First-principles data

ordered Rb$_{0.5}$K$_{0.5}$Cl (space group Fm-3m)
functional: PET-MAD-S 1.6 (machine-learned potential)
volume of the unit cell: 458.6 Å³
number of atoms in the cell: 16